Calculated properties

NiRh₂Se₆ (No. 2); PBEsol+DMFT; electronic heat capacity coefficient γ: 9.900 mJ/(mol K²)